Computed values

| Formula | Symmetry | Theory | Remark | Result |
|---|---|---|---|---|
| Li | I4/mmm, #139 | CHGNet 0.3.0 (machine-learned potential) | doubtful | unit-cell volume 41.25 Å³; number of atoms in the cell 2; volume per atom 20.62 Å³ |
| AlGaMn4B4 | C2/m, #12 | CHGNet 0.3.0 (machine-learned potential) | - | volume of the conventional unit cell 188.3 Å³; number of formula units Z 2 |
| SnAg3Mg2 | C2/m, #12 | PET-MAD-S 1.6 (machine-learned potential) | - | unit cell volume 225.6 Å³; number of formula units Z 2; volume per atom 18.80 Å³ |
| PbHfS3 | Pnma | HSE | - | cell volume V 456.8 Å³; number of atoms in the cell 20 |
| MgNaAs | P4/nmm, #129 | r²SCAN | - | volume of the conventional unit cell (6 atoms) 137.3 Å³ |
| Sr3CaZn4 | P4/mmm | r²SCAN | - | unit-cell volume 224.4 Å³; number of formula units Z 1 |
| Sn4C3Ge | P-4m2 | PET-OMat-S (machine-learned potential) | - | cell volume V (8 atoms) 154.3 Å³ |
| Mn2ZrN | P4/nmm, #129 | r²SCAN+rVV10 | - | volume of the conventional unit cell (Z = 2) 105.5 Å³; volume per atom 13.19 Å³ |
| TaCsBr6 | C2/m, #12 | mBEEF | - | cell volume (Z = 2) 648.7 Å³; volume per atom 40.54 Å³ |
| ZnPtTaLi | F-43m, #216 | HSE | - | unit cell volume (16 atoms) 231.0 Å³ |
| LiBH4 | P21 | r²SCAN | - | volume of the conventional unit cell (Z = 2) 100.3 Å³; volume per atom 8.360 Å³ |
| AlInO3 | Pm-3m, #221 | LAK | - | volume of the unit cell 50.07 Å³; number of atoms in the cell 5; volume per atom 10.01 Å³ |
| NiO | P42/mmc | GGA-PBEsol | - | cell volume V (Z = 2) 38.41 Å³; volume per atom 9.603 Å³ |
| Ru6WSi5 | Cmmm, #65 | PET-OMat-S (machine-learned potential) | - | conventional cell volume (Z = 2) 316.3 Å³ |
| Nb3CoIr2Al6 | Cmmm | OFR2 | - | unit cell volume (24 atoms) 348.9 Å³ |
| alpha-Ti | P63/mmc, #194 | GFN1-xTB (tight binding) | - | unit cell volume (2 atoms) 36.60 Å³ |
| FeMnCo2Sc2Ge4 | C222, #21 | MACE-MPA-0 (machine-learned potential) | not the ground state | cell volume V (Z = 2) 301.9 Å³; volume per atom 15.09 Å³ |
| AgP2SbSe6 | C2, #5 | r²SCAN+D3(BJ) | - | volume of the unit cell 512.3 Å³; number of atoms in the cell 20 |
| MgO | - | PET-OMat-S+D3(BJ) (machine-learned potential) | - | unit cell volume 74.69 Å³; number of formula units Z 4 |
| PbHg2SeTe2 | P3m1 | rVV10 | - | cell volume V (Z = 1) 179.3 Å³ |
| GaIn3S4Te2 | P1, #1 | r²SCAN | - | cell volume V 300.3 Å³; number of formula units Z 1 |
| MgPbF6 | R-3 | PBEsol+D3 | - | unit cell volume (hexagonal axes) 314.6 Å³; number of formula units Z 3 |
| InYOSe2 | P4/nmm, #129 | AM05 | - | unit cell volume (10 atoms) 208.5 Å³; volume per atom 20.85 Å³ |
| AlYSc2Si4O14 | C2, #5 | SevenNet-l3i5+D3(BJ) (machine-learned potential) | - | unit cell volume 504.2 Å³; number of formula units Z 2 |